SmS (samarium(II) sulfide) [Fm-3m]; DFT (PBE) (remark: 4f moments left out); total magnetic moment per formula unit: 0.00 μB
AuPbAg<sub>2</sub>Cl<sub>6</sub> [P-1]; r2SCAN+rVV10; net magnetic moment: 0.00 μB per formula unit
CdPdMg [I4mm]; DFT (r2SCAN); total spin moment per formula unit: 0.00 μB
Al<sub>4</sub>Ag<sub>2</sub>CoTa [P4/mmm]; MS-PBEl (remark: another spin order may be lower); net moment per formula unit: 2.02 μB
FeCsF<sub>6</sub> [R-3]; DFT (PBEsol) (remark: other calculations of this phase find no net moment); magnetic moment per formula unit: 3.00 μB
AgOCN [P21/m]; r2SCAN+D4; magnetic moment per formula unit: 0.00 μB
Zr6WSb2 [P-62m]; DFT (PBEsol); total magnetic moment per formula unit: 0.00 Bohr magnetons
PtNiO<sub>3</sub> [R-3]; HISS (remark: not the ground state); magnetic moment: 2.0 μB/formula unit
SnK<sub>2</sub>H<sub>2</sub>S<sub>3</sub> [P1]; DFT (r2SCAN); total spin moment per formula unit: 0.00 μB
UNaCsCl<sub>6</sub> [P-31c]; r2SCAN+U; net moment: 2.00 μB/formula unit
NaOsF6 [Fm-3m]; DFT (r2SCAN); total spin moment per formula unit: 0.00 μB
ThZnP2 [P3m1]; hybrid DFT (HSE06); net magnetic moment: 0.00 μB/formula unit
SbSiTe3 [R-3]; vdW-DF-cx; total magnetization: 0.00 μB per formula unit
Mn<sub>2</sub>Pa [Fd-3m]; DFT (r2SCAN); magnetic moment: 4.05 μB/formula unit
CeUO4 [R-3m]; r2SCAN+U; magnetic moment: 0.00 μB/formula unit
GaMnPd<sub>2</sub> [Fm-3m]; r2SCAN+SOC (remark: another spin order may be lower); total spin moment: 4.34 μB/formula unit